compound & symmetry & method & result \\
\hline
Li7TcO6 & R3 & r²SCAN & nearest neighbours (Li–O) 1.86 Å; nearest neighbours (Tc–O) 1.96 Å \\
Ca$_3$AsP & C2/c & r²SCAN+rVV10 & nearest neighbours (Ca–P) 2.80 Å; nearest neighbours (Ca–As) 2.87 Å \\
Pd$_2$CuAu$_2$ & C2/m & r²SCAN & nearest neighbours (Pd–Cu) 2.74 Å; nearest neighbours (Pd–Au) 2.76 Å \\
TiNbCr & Imma & r²SCAN & nearest neighbours (Cr–Cr) 2.54 Å; nearest neighbours (Nb–Cr) 2.59 Å; nearest neighbours (Ti–Cr) 2.98 Å \\